First-principles data

We ran r²SCAN on the (B_Si + Mnᵢ) complex in diamond cubic silicon and found that its binding energy of the complex (energy released on pairing) for B_Si⁻ + Mnᵢ²⁺ → (B_Si-Mnᵢ)⁺ is 0.97 eV and its binding energy of the complex (energy released on pairing) for B_Si⁻ + Mnᵢ⁺ → (B_Si-Mnᵢ)⁰ is 0.64 eV. We ran r²SCAN+rVV10 with HSE06 band edges on 1L-ZrNBr/1L-HfSeS and found that its E_c(top layer) - E_c(bottom layer) is 0.309 eV.